Simulation summary

| Crystal | Space group | System | experiment | Functional | Remark | Effective mass of electrons [m0] |
|---|---|---|---|---|---|---|
| B3PN2 | Imm2 | - | - | PBEsol | - | 0.29 |
| rock salt CaSe | - | - | - | PBE | - | 0.40 |
| cubic perovskite CsHgF3 | - | 2.5 GPa | - | r²SCAN | - | 0.35 |
| LiGe2N3 | Cmc2_1 | - | - | SCAN | - | 0.31 |
| wurtzite BP | - | - | BP (zincblende, F-43m): electron mass 0.67 m_e (300 K) | rSCAN | - | 0.34 |
| chalcopyrite ZnGeP2 | I-42d | - | - | r2SCAN+rVV10 | - | 0.40 |
| zinc blende AlP | - | under biaxial strain of +3% in the (001) plane, other dimensions fixed | - | LDA (VWN) | doubtful: the result may have an error that comes from the set-up or the analysis | 0.36 |
| B2NP | P3m1 | - | - | PBE | - | 0.41 |
| AlSb | F-43m | +1.8% shear strain between [001] and [110] | unstrained AlSb (zincblende, F-43m): electron mass 0.39 m_e | mBJ | doubtful | 0.33 |
| ScInGaN3 | P3m1 | - | - | PBE | - | 0.17 |
| LiCdO | R-3m | - | - | r²SCAN | - | 0.21 |
| SnSiO4 | I-4 | - | - | PBE | - | 0.60 |
| Li2CaPbO4 | I-42m | - | - | LDA | - | 0.55 |
| KLaO2 | R-3m | - | - | rSCAN | - | 0.82 |
| Na2Li2AgCl3Br2 | Imm2 | - | - | r²SCAN | - | 0.45 |
| YScInN3 | P3m1 | - | - | PBE | - | 0.47 |
| SnGeSi2O8 | P1 | - | - | PBE | - | 0.65 |
| NiCr2Se3S | Cm | - | - | r²SCAN | - | 1.35 |
| Cs2AgBiCl6 double perovskite | Fm-3m | - | - | PBEsol | - | 0.37 |
| HfGeO4 | I4_1md | - | - | PBEsol | - | 0.33 |
| BaAlGeH | P3m1 | under biaxial strain of +2% in the (0001) plane, other dimensions fixed | - | LDA (VWN) | - | 0.24 |
| In4Sb3P | P-43m | - | - | mBJ | - | 0.04 |
| Ti2PtNiGe2 | P-4m2 | - | - | PBE | - | 0.95 |
| RbCd2SbBr2 | P-4m2 | - | - | r2SCAN+rVV10 | - | 0.22 |